DFT results

crystal; space group; functional; result
C10H8N2O4S; No. 2; r2SCAN+rVV10; "second-order elastic constant C11 19.5 GPa; second-order elastic constant C12 11.4 GPa; second-order elastic constant C13 12.5 GPa; second-order elastic constant C22 25.9 GPa; second-order elastic constant C23 20.4 GPa; second-order elastic constant C33 49.1 GPa"
InTi3S6; No. 148; r²SCAN; "size of the S NMR quadrupolar coupling C_Q 1.87 MHz; highest ν_NQR(S) 0.941 MHz"
Gd2O2Se; P63/mmc; r²SCAN; "m*_DOS (electrons) 0.87 m₀; effective density of states at the conduction band edge at 300 K 2e+19 per cm³; separation between the lowest conduction band and the next one of the same spin 0.20 eV; valence-band hole effective mass 1.1 m₀; density of states effective mass of holes 2.0 m₀; effective density of states for holes at T = 300 K 7.3e+19 per cm³"
TlZnInCl4; P21/m; r2SCAN+rVV10; "ratio of bulk modulus to shear modulus 3.32; longitudinal speed of sound 2.36 km/s; transverse elastic wave velocity v_t 1.10 km/s; mean sound velocity v_m 1.23 km/s; Debye temperature (Θ_D) 121 K; minimum lattice thermal conductivity κ_min 0.28 W/m·K"